Simulation summary

Formula & Space group & Case & Functional & Directionally averaged lattice contribution to the thermal conductivity at 300 K (DFT, r2SCAN) [W/mK] & r2SCAN BTE phonon thermal conductivity κ$_{ph}$ in the direction of poorest heat conduction at 300 K [W/mK] & Anisotropy factor κ$_{lat}$(max)/κ$_{lat}$(min) at T = 300 K from the BTE with the r2SCAN meta-GGA & Mean fractional phonon linewidth at T = 300 K from r²SCAN Boltzmann transport calculations [%] & off-diagonal share of the lattice thermal conductivity at 300 K from r2SCAN Boltzmann transport [%] \\
\hline
half-Heusler AsCoZr & - & temperature: 300 & Boltzmann equation in r2SCAN & 23.4 & 23.39 & 1.00 & 0.43 & 0.45 \\
tetragonal Be$_{2}$PdSe$_{3}$ & P4$_{2}$/mmc & temperature: 300 & Boltzmann equation in r2SCAN & 30.9 & 11.68 & 3.46 & 0.32 & 0.44 \\